Compound & Symmetry & Theory & Remark & B/G & Compressional wave velocity [km/s] & Transverse elastic wave velocity v_t [km/s] & Mean sound speed [km/s] & T_D [K] & Amorphous limit of the lattice thermal conductivity [W/m-K] \\
\hline
La2ScIr3Ge4 (lanthanum scandium iridium germanide) & P-4m2 & r2SCAN & metallic, and in good metals electrons carry most of the heat & 3.15 & 4.34 & 2.05 & 2.31 & 254 & 0.64 \\